Simulation summary

Compound, Space group, Method, per-atom electron population of the occupied N(2p) states, Band center ε_2p − E_VBM of occupied N states [eV]
C₁₂H₉NO₃, #2, r²SCAN+rVV10, 1.8, -8.48